{"compound": "HfP2", "space_group": "P4/nmm", "method": "r²SCAN", "principal component of the electric field gradient at the hafnium site [×10²¹ V/m²]": 2.69, "electric field gradient asymmetry η at the hafnium nucleus": 0.00, "magnitude of e²qQ/h at the Hf site [MHz]": 219, "highest pure quadrupole resonance frequency of hafnium [MHz]": 46.9}